ScTeCl (space group #59) | r²SCAN+D4 | magnetic moment 0.00 μB/formula unit
YScMg6 (space group #225) | r2SCAN meta-GGA | magnetic moment 0.41 μB/formula unit
Y2MnNiO6 (space group #187) | r2SCAN meta-GGA (remark: another spin order may be lower) | magnetic moment 4.21 μB/formula unit
HfZrCoSi2 (space group I-4m2) | optB86b-vdW (remark: another spin order may be lower) | magnetic moment 1.0 μB/formula unit
spinel manganese thiochromite | r²SCAN+D4 | magnetic moment 6.00 μB/formula unit
TaNb2Se5 (space group #9) | r²SCAN+rVV10 | magnetic moment 0.00 μB/formula unit
UO3 (space group Cmmm) | r²SCAN+rVV10 | magnetic moment 0.00 μB/formula unit
Bi2Fe4O9 (space group #55) | r2SCAN meta-GGA (remark: in its own antiferromagnetic order) | magnetic moment 0.00 μB/formula unit
Ba4Cd3Cr2As6 (space group #63) | DFT (PBE) | magnetic moment 0.00 μB/formula unit
CuSnO2 (space group #194) | BLYP (remark: another spin order may be lower) | magnetic moment 1.15 μB/formula unit
ZrNbB4 (space group #191) | r2SCAN meta-GGA | magnetic moment 0.00 μB/formula unit
NbCrSn4 (space group #22) | DFT (PBEsol) | magnetic moment 0.00 μB/formula unit